First-principles data

Crystal & Symmetry & Functional & Result \\
\hline
MgLu$_2$S$_4$ & Fd$\bar{3}$m, No. 227 & r2SCAN meta-GGA & electron Frohlich coupling 1.39; electron polaron binding 57 meV; electron polaron mass 0.57 m_e; hole Frohlich coupling 2.06; hole polaron binding 85 meV; hole polaron mass 1.7 m_e \\
triclinic bikitaite (LiAlSi$_2$O$_6$·H$_2$O) & - & r2SCAN meta-GGA & electron Frohlich coupling 2.25; electron polaron binding 187 meV; electron polaron mass 0.81 m_e; hole Frohlich coupling 6.66; mean longitudinal polar phonon 81 meV \\